Simulation summary

Mg₃ZnO₄ (P3m1)
functional: WC
cell volume: 96.56 Å³
number of atoms in the cell: 8

Pb₃MgS₄ (Pmn2₁)
functional: PET-MAD-S 1.6 (machine-learned potential)
cell volume: 403.3 Å³
number of atoms in the cell: 16

Co₅Ga (Cmmm)
functional: GGA-PBEsol
cell volume: 129.5 Å³
number of atoms in the cell: 12

Fe₆PdPt (P4/mmm)
functional: r²SCAN
cell volume (Z = 1): 104.8 Å³
volume per atom: 13.10 Å³

gamma-CuTi-type TiAg
functional: SCAN
cell volume (Z = 2): 67.64 Å³
volume per atom: 16.91 Å³

Na (Im-3m)
functional: LDA
cell volume: 66.58 Å³
number of atoms in the cell: 2
volume per atom: 33.29 Å³

SrSn₂Te₃ (C2/m)
functional: r²SCAN+SOC
cell volume: 413.6 Å³
number of formula units Z: 2

BaMgYTaO₆ (F-43m)
functional: LDA
cell volume: 487.8 Å³
number of formula units Z: 4

Nb2CH (R-3m)
functional: r²SCAN
cell volume (hexagonal axes): 129.1 Å³
number of formula units Z: 3
volume per atom: 10.76 Å³

Au₂CdSiS₃Te (Cm)
functional: GGA-PBEsol
cell volume: 364.3 Å³
number of formula units Z: 2

NiAl (R-3m)
functional: revPBE
cell volume (hexagonal axes, 6 atoms): 77.04 Å³

Pb2HgSnS4 (Pmm2)
functional: r²SCAN
cell volume: 197.6 Å³
number of formula units Z: 1

MgPbN2 (R-3m)
functional: WC
cell volume (hexagonal axes, Z = 3): 153.3 Å³

HfAuAg (I4mm)
functional: TM
cell volume: 107.6 Å³
number of formula units Z: 2

purple plague (AuAl₂)
functional: LDA
cell volume (12 atoms): 211.3 Å³

Ti₂BeAl₂ (I4/mmm)
functional: r²SCAN
cell volume (10 atoms): 147.6 Å³
volume per atom: 14.76 Å³

chalcopyrite CuAlS₂
functional: r²SCAN
cell volume: 293.7 Å³
number of atoms in the cell: 16

Hf2NbTe6 (C2/m)
functional: r²SCAN+D3(BJ)
cell volume (18 atoms): 537.9 Å³

Sb₅Ga₂N₇ (R3m)
functional: GGA-PBEsol
cell volume (hexagonal axes, 42 atoms): 736.9 Å³

Ba₃PdTe₂O₉ (P-3m1)
functional: r²SCAN
cell volume: 222.0 Å³
number of formula units Z: 1

SnSi₂ (P6/mmm)
functional: PW91
cell volume: 61.83 Å³
number of formula units Z: 1

K2TlInBr4 (P2/m)
functional: GGA-PBEsol
cell volume: 281.6 Å³
number of atoms in the cell: 8
volume per atom: 35.19 Å³

Cu₂Si (P-62m)
functional: HSE
cell volume (9 atoms): 111.6 Å³
volume per atom: 12.40 Å³

K₅AgO₂Te (P4/mmm)
functional: PET-MAD-S 1.6 (machine-learned potential)
cell volume (9 atoms): 266.7 Å³

SiSnO4 (Cmmm)
functional: GGA-PBE
cell volume: 122.6 Å³
number of formula units Z: 2

Rb2LuSbTe4 (P2/m)
functional: optB88-vdW
cell volume (8 atoms): 298.2 Å³

InGa3P4 (P-4m2)
functional: GFN1-xTB (tight binding)
cell volume (8 atoms): 185.2 Å³
volume per atom: 23.16 Å³

Cu₂ZnSnS₃Se (P1)
functional: PET-MAD-S 1.6 (machine-learned potential)
cell volume: 165.1 Å³
number of formula units Z: 1

YSc₂Rh (Pnma)
functional: r²SCAN
cell volume (Z = 4): 372.2 Å³

K₂Li₂ZrSe₄ (C2/m)
functional: HSE12
cell volume: 439.8 Å³
number of formula units Z: 2

AlBN2 (P3m1)
functional: PBE+D3(BJ)
cell volume: 145.3 Å³
number of atoms in the cell: 12

SrMg₂Ir₂ (I4/mmm)
functional: GGA-PBEsol
cell volume (10 atoms): 208.6 Å³